When MoSeTe (C2/m) is calculated with DFT-LDA, the volume of the unit cell (24 atoms) is 537.4 Å³.

We ran GGA-PBE on In₂GaAl₂As₅ (R3m) and found that its conventional cell volume (hexagonal axes, 30 atoms) is 777.8 Å³.

We ran GGA-PBEsol on BaSnS₃ (C2/m) and found that its unit cell volume is 551.8 Å³, its number of atoms in the cell is 20 and its volume per atom is 27.59 Å³.

We ran SevenNet-0 (machine-learned potential) on Zr2AlC (R3m) and found that its unit cell volume (hexagonal axes, Z = 3) is 211.6 Å³ and its volume per atom is 17.63 Å³.

When In₄Te₂SeS (R3m) is calculated with r2SCAN+rVV10, the unit cell volume (hexagonal axes, 24 atoms) is 757.8 Å³ and the volume per atom is 31.57 Å³.

We ran PET-OMat-S (machine-learned potential) on CsGaRe₂O₆ (P4/mmm) and found that its volume of the conventional unit cell is 137.6 Å³, its number of atoms in the cell is 10 and its volume per atom is 13.76 Å³.

When Mn₃Fe₃GaAs (P-4m2) is calculated with GGA-PBEsol, the cell volume (Z = 1) is 93.11 Å³ and the volume per atom is 11.64 Å³.

When CsBSe₂ (R-3c) is calculated with HSE, the conventional cell volume (hexagonal axes) is 2608 Å³ and the number of formula units Z is 18.